DFT results

crystal & symmetry & method & result \\
\hline
BiB$_4$O$_6$(OH)$_3$ & No. 2 & r2SCAN+rVV10 & elastic constant C$_{44}$ 24.9 GPa; elastic constant C$_{55}$ 30.3 GPa; elastic constant C$_{66}$ 31.7 GPa; elastic constant C$_{14}$ 9.1 GPa; elastic constant C$_{15}$ -19.9 GPa; elastic constant C$_{16}$ -17.3 GPa \\
calcium silicofluoride & P4$_2$/mcm & r2SCAN+U, scaled to measurement & Mn²⁺ emission energy (r2SCAN+U) 2.50 eV \\
MgNi$_2$O$_4$ & No. 141 & r2SCAN+U & bulk modulus B 168 GPa \\
LuHO & No. 14 & DFT (r2SCAN) & formation energy from the elements -2.42 eV atom⁻¹ \\